Simulation summary

According to r2SCAN+SOC, Cd2 Cs2 Po2 S1 (C2/m) has a valence spin splitting of 0.00 meV, a valence spin splitting coefficient α of 0.00 eV Å, a conduction spin splitting of 0.00 meV and a conduction spin splitting coefficient α of 0.00 eV Å.
At the r2SCAN+SOC level, Cs2 Cu1 Rb3 Sb2 (R-3m) shows a valence spin splitting of 0.00 meV, a valence spin splitting coefficient α of 0.00 eV Å, a conduction spin splitting of 0.00 meV and a conduction spin splitting coefficient α of 0.00 eV Å.